{"compound": "LiZrSb", "space_group": "P4/nmm", "method": "r2SCAN+D4", "current spin polarisation (positive for majority spin) [%]": 0.00, "root-mean-square band velocity at E_F [10⁵ m/s]": 3.63, "plasma frequency along the a axis [eV]": 2.36, "plasma energy along the b direction [eV]": 2.36, "ω_p,c [eV]": 3.13, "minimum directional plasma frequency [eV]": 2.36}
{"compound": "MgAg5Al2", "space_group": "No. 42", "method": "r²SCAN", "current spin polarisation (positive for majority spin) [%]": 0.00, "minimum directional plasma frequency [eV]": 7.03, "maximum plasma frequency over all directions [eV]": 7.67, "ρ_0λ [10⁻¹⁶ Ω m²]": 10.8, "ρλ figure of merit along the optimum axis [10⁻¹⁶ Ω m²]": 9.7, "ρλ figure of merit along the least favorable axis [10⁻¹⁶ Ω m²]": 11.7}
{"compound": "SnGe2Te4", "space_group": "R-3m", "method": "r²SCAN", "current spin polarisation (positive for majority spin) [%]": 0.00, "minimum directional plasma frequency [eV]": 3.71, "maximum plasma frequency over all directions [eV]": 3.86, "ρ_0λ [10⁻¹⁶ Ω m²]": 19.6, "ρλ figure of merit along the optimum axis [10⁻¹⁶ Ω m²]": 19.5, "ρλ figure of merit along the least favorable axis [10⁻¹⁶ Ω m²]": 19.7}
{"compound": "SnTe4", "space_group": "R-3m", "method": "r²SCAN", "current spin polarisation (positive for majority spin) [%]": 0.00, "minimum directional plasma frequency [eV]": 2.69, "maximum plasma frequency over all directions [eV]": 2.98, "ρ_0λ [10⁻¹⁶ Ω m²]": 41.8, "ρλ figure of merit along the optimum axis [10⁻¹⁶ Ω m²]": 39.4, "ρλ figure of merit along the least favorable axis [10⁻¹⁶ Ω m²]": 47.6}